When HfTi3N5 in Cm, no. 8 is calculated with r²SCAN+DMFT at 600 K with no U on the anions, paramagnetic, from the conductivity under 0.5 eV, the plasma energy of the conductivity under 0.5 eV by DMFT is 3.03 eV.

We ran r²SCAN+DMFT at 600 K with no U on the anions, paramagnetic, from the conductivity under 0.5 eV on Hf2Ti2N3 in C2/m, no. 12 and found that its plasma energy of the conductivity under 0.5 eV by DMFT is 4.24 eV.